BiCsGeS₄ [P2₁/c] by r2SCAN+rVV10 → elongation of the equilibrium shape 1.18, flatness of the equilibrium shape 1.25, share of the equilibrium shape on its main form of face 31 %, mean surface energy of the equilibrium shape 0.28 J/m², formation energy of a 5 nm particle -0.725 eV per atom, sphericity of the equilibrium shape 0.86